First-principles data

r2SCAN run on ordered Sn0.75Ge0.25Te in Pm-3m, cubic finished: ΔE_f = -0.17 eV atom⁻¹
HSE06 run on NaZr2(PO4)3 in R-3c, rhombohedral finished: theoretical energy band gap = 6.20 eV